Simulation summary

r2SCAN gives TmYO<sub>2</sub>(CN<sub>2</sub>) (No. 156) an electron effective mass for density of states calculations of 0.77 m_0, a conduction band effective density of states N<sub>c</sub> at 300 K of 1.7e+19 cm^-3, a spacing of the two lowest CBs of 1.19 eV, a valence-band hole effective mass of 3.0 m_0, a density-of-states mass m<sub>d</sub>* for holes of 8.4 m_0 and a N<sub>v</sub> at 300 K of 6.1e+20 cm^-3. r2SCAN predicts that Rb2Rh3S4 (Fmmm) has an electron effective mass for density of states calculations of 9.5 m_0, a conduction band effective density of states N<sub>c</sub> at 300 K of 7.4e+20 cm^-3, an energy offset of the next same-spin conduction band of 0.14 eV, a valence-band hole effective mass of 2.2 m_0, a density-of-states mass m<sub>d</sub>* for holes of 3.0 m_0 and a N<sub>v</sub> at 300 K of 1.3e+20 cm^-3. r2SCAN predicts that CuScSe<sub>2</sub> (No. 10) has an electron effective mass for density of states calculations of 0.47 m_0, a conduction band effective density of states N<sub>c</sub> at 300 K of 8.2e+18 cm^-3, a spacing of the two lowest CBs of 0.43 eV, a valence-band hole effective mass of 0.54 m_0, a density-of-states mass m<sub>d</sub>* for holes of 0.71 m_0 and a N<sub>v</sub> at 300 K of 1.5e+19 cm^-3. r2SCAN predicts that BiPaSi<sub>2</sub>O<sub>8</sub> (No. 119) has an electron effective mass for density of states calculations of 23 m_0, a conduction band effective density of states N<sub>c</sub> at 300 K of 2.8e+21 cm^-3, a spacing of the two lowest CBs of 0.03 eV, a valence-band hole effective mass of 0.75 m_0, a density-of-states mass m<sub>d</sub>* for holes of 1.7 m_0 and a N<sub>v</sub> at 300 K of 5.4e+19 cm^-3. r2SCAN predicts that TaAsO4 (Pc) has an electron effective mass for density of states calculations of 2.7 m_0, a conduction band effective density of states N<sub>c</sub> at 300 K of 1.1e+20 cm^-3, a spacing of the two lowest CBs of 0.16 eV, a valence-band hole effective mass of 1.5 m_0, a density-of-states mass m<sub>d</sub>* for holes of 2.3 m_0 and a N<sub>v</sub> at 300 K of 8.7e+19 cm^-3. r2SCAN+rVV10 predicts that GaScSr2Se5 (Cmc2_1) has an electron effective mass for density of states calculations of 0.47 m_0, a conduction band effective density of states N<sub>c</sub> at 300 K of 8e+18 cm^-3, a spacing of the two lowest CBs of 0.09 eV, a valence-band hole effective mass of 1.2 m_0, a density-of-states mass m<sub>d</sub>* for holes of 1.5 m_0 and a N<sub>v</sub> at 300 K of 4.6e+19 cm^-3. r2SCAN+rVV10 predicts that GdBiOSe<sub>2</sub> (No. 129) has an electron effective mass for density of states calculations of 0.82 m_0, a conduction band effective density of states N<sub>c</sub> at 300 K of 1.9e+19 cm^-3, an energy offset of the next same-spin conduction band of 0.10 eV, a valence-band hole effective mass of 0.19 m_0, a density-of-states mass m<sub>d</sub>* for holes of 1.2 m_0 and a N<sub>v</sub> at 300 K of 3.2e+19 cm^-3. r2SCAN+U gives YCrO<sub>4</sub> (No. 88) an electron effective mass for density of states calculations of 2.4 m_0, a conduction band effective density of states N<sub>c</sub> at 300 K of 9.3e+19 cm^-3, an energy offset of the next same-spin conduction band of 0.97 eV, a valence-band hole effective mass of 6.0 m_0, a density-of-states mass m<sub>d</sub>* for holes of 13 m_0 and a N<sub>v</sub> at 300 K of 1.2e+21 cm^-3. r2SCAN gives EuMnSbF (No. 129) an electron effective mass for density of states calculations of 2.0 m_0, a conduction band effective density of states N<sub>c</sub> at 300 K of 7e+19 cm^-3, an energy offset of the next same-spin conduction band of 0.08 eV, a density-of-states mass m<sub>d</sub>* for holes of 33 m_0, a N<sub>v</sub> at 300 K of 4.7e+21 cm^-3 and a ΔE to next VB (same spin) of 0.00 eV. r2SCAN+U gives MnCr<sub>2</sub>TaO<sub>8</sub> (No. 65) an electron effective mass for density of states calculations of 6.9 m_0, a conduction band effective density of states N<sub>c</sub> at 300 K of 4.6e+20 cm^-3, an energy offset of the next same-spin conduction band of 1.04 eV, a valence-band hole effective mass of 3.0 m_0, a density-of-states mass m<sub>d</sub>* for holes of 6.3 m_0 and a N<sub>v</sub> at 300 K of 4e+20 cm^-3. r2SCAN gives BaLa<sub>2</sub>CuO<sub>5</sub> (No. 140) an electron effective mass for density of states calculations of 15 m_0, a conduction band effective density of states N<sub>c</sub> at 300 K of 1.4e+21 cm^-3, an energy offset of the next same-spin conduction band of 2.43 eV, a valence-band hole effective mass of 4.0 m_0, a density-of-states mass m<sub>d</sub>* for holes of 3.5 m_0 and a N<sub>v</sub> at 300 K of 1.7e+20 cm^-3. r2SCAN+rVV10 gives cubic K<sub>3</sub>Sb an electron effective mass for density of states calculations of 0.17 m_0, a conduction band effective density of states N<sub>c</sub> at 300 K of 1.8e+18 cm^-3, a spacing of the two lowest CBs of 1.73 eV, a valence-band hole effective mass of 4.3 m_0, a density-of-states mass m<sub>d</sub>* for holes of 16 m_0 and a N<sub>v</sub> at 300 K of 1.6e+21 cm^-3. r2SCAN gives Tl<sub>2</sub>Mo<sub>7</sub>O<sub>22</sub> (No. 15) an electron effective mass for density of states calculations of 5.4 m_0, a conduction band effective density of states N<sub>c</sub> at 300 K of 3.2e+20 cm^-3, a spacing of the two lowest CBs of 0.00 eV, a valence-band hole effective mass of 5.4 m_0, a density-of-states mass m<sub>d</sub>* for holes of 6.0 m_0 and a N<sub>v</sub> at 300 K of 3.7e+20 cm^-3. r2SCAN gives Ag<sub>2</sub>GeS<sub>3</sub> (No. 44) an electron effective mass for density of states calculations of 0.15 m_0, a conduction band effective density of states N<sub>c</sub> at 300 K of 1.5e+18 cm^-3, a spacing of the two lowest CBs of 2.12 eV, a valence-band hole effective mass of 1.0 m_0, a density-of-states mass m<sub>d</sub>* for holes of 1.6 m_0 and a N<sub>v</sub> at 300 K of 5.1e+19 cm^-3. r2SCAN+U predicts that MnFeO<sub>3</sub> (No. 73) has an electron effective mass for density of states calculations of 4.5 m_0, a conduction band effective density of states N<sub>c</sub> at 300 K of 2.4e+20 cm^-3, an energy offset of the next same-spin conduction band of 0.04 eV, a valence-band hole effective mass of 4.5 m_0, a density-of-states mass m<sub>d</sub>* for holes of 6.7 m_0 and a N<sub>v</sub> at 300 K of 4.3e+20 cm^-3. r2SCAN gives MoO<sub>3</sub> (No. 173) an electron effective mass for density of states calculations of 2.6 m_0, a conduction band effective density of states N<sub>c</sub> at 300 K of 1.1e+20 cm^-3, a spacing of the two lowest CBs of 0.40 eV, a valence-band hole effective mass of 4.2 m_0, a density-of-states mass m<sub>d</sub>* for holes of 11 m_0 and a N<sub>v</sub> at 300 K of 8.6e+20 cm^-3. r2SCAN+U predicts that Ag<sub>2</sub>MgNiF<sub>6</sub> (No. 225) has an electron effective mass for density of states calculations of 0.47 m_0, a conduction band effective density of states N<sub>c</sub> at 300 K of 8.1e+18 cm^-3, an energy offset of the next same-spin conduction band of 2.47 eV, a valence-band hole effective mass of 5.3 m_0, a density-of-states mass m<sub>d</sub>* for holes of 7.3 m_0 and a N<sub>v</sub> at 300 K of 4.9e+20 cm^-3. r2SCAN+rVV10 predicts that Tl4RhSbCl12 (P4/mmm) has an electron effective mass for density of states calculations of 0.82 m_0, a conduction band effective density of states N<sub>c</sub> at 300 K of 1.9e+19 cm^-3, a spacing of the two lowest CBs of 1.65 eV, a valence-band hole effective mass of 2.8 m_0, a density-of-states mass m<sub>d</sub>* for holes of 5.4 m_0 and a N<sub>v</sub> at 300 K of 3.2e+20 cm^-3. r2SCAN+rVV10 predicts that RbNa2Sn2Cl7 (Imm2) has an electron effective mass for density of states calculations of 1.7 m_0, a conduction band effective density of states N<sub>c</sub> at 300 K of 5.5e+19 cm^-3, a spacing of the two lowest CBs of 0.24 eV, a valence-band hole effective mass of 0.51 m_0, a density-of-states mass m<sub>d</sub>* for holes of 1.2 m_0 and a N<sub>v</sub> at 300 K of 3.3e+19 cm^-3. r2SCAN predicts that Rb2Ba2NpO6 (C2/m) has an electron effective mass for density of states calculations of 5.3 m_0, a conduction band effective density of states N<sub>c</sub> at 300 K of 3e+20 cm^-3, an energy offset of the next same-spin conduction band of 0.00 eV, an energy distance to the bottom of the conduction band of opposite spin of 0.10 eV, a density-of-states mass m<sub>d</sub>* for holes of 24 m_0 and a N<sub>v</sub> at 300 K of 3e+21 cm^-3. r2SCAN gives β-KSiH3 (Pnma) an electron effective mass for density of states calculations of 0.76 m_0, a conduction band effective density of states N<sub>c</sub> at 300 K of 1.7e+19 cm^-3, a spacing of the two lowest CBs of 0.06 eV, a valence-band hole effective mass of 2.1 m_0, a density-of-states mass m<sub>d</sub>* for holes of 3.7 m_0 and a N<sub>v</sub> at 300 K of 1.8e+20 cm^-3. r2SCAN+rVV10 predicts that Tl<sub>2</sub>PbZrSe<sub>4</sub> (No. 15) has an electron effective mass for density of states calculations of 0.36 m_0, a conduction band effective density of states N<sub>c</sub> at 300 K of 5.4e+18 cm^-3, a spacing of the two lowest CBs of 0.29 eV, a valence-band hole effective mass of 0.31 m_0, a density-of-states mass m<sub>d</sub>* for holes of 0.33 m_0 and a N<sub>v</sub> at 300 K of 4.8e+18 cm^-3. r2SCAN gives BaSr2(PO4)2 (R-3m) an electron effective mass for density of states calculations of 2.2 m_0, a conduction band effective density of states N<sub>c</sub> at 300 K of 8e+19 cm^-3, a spacing of the two lowest CBs of 0.00 eV, a valence-band hole effective mass of 4.5 m_0, a density-of-states mass m<sub>d</sub>* for holes of 8.4 m_0 and a N<sub>v</sub> at 300 K of 6.1e+20 cm^-3. r2SCAN+rVV10 predicts that SrCeAsP (No. 160) has an electron effective mass for density of states calculations of 20 m_0, a conduction band effective density of states N<sub>c</sub> at 300 K of 2.3e+21 cm^-3, a spacing of the two lowest CBs of 0.05 eV, a valence-band hole effective mass of 1.3 m_0, a density-of-states mass m<sub>d</sub>* for holes of 2.1 m_0 and a N<sub>v</sub> at 300 K of 7.9e+19 cm^-3.